Calculated properties

Crystal & Symmetry & Theory & Remark & Result \\
\hline
MgMn6Sn6 & P6/mmm & r²SCAN & - & average volume per atom 19.1 Å³/atom \\
CoNiPd3 & P21/m & r2SCAN + SOC & - & Co orbital moment for magnetization along the b axis 0.082 μ_B; Ni orbital moment for magnetization along the b axis 0.068 μ_B \\
Cu2HgSiSe2Te2 & Fmm2 & r²SCAN & doubtful: the gap is so narrow that the bands may be crossed or inverted & calculated band gap Eg 0.13 eV \\
magnesium antimonide (10-11) [P-3m1] covered by tungsten ditelluride (001) [Pmn21] & - & r2SCAN+rVV10 & - & shortest interfacial contact distance 2.98 angstrom; potential step due to the interface dipole 0.61 eV \\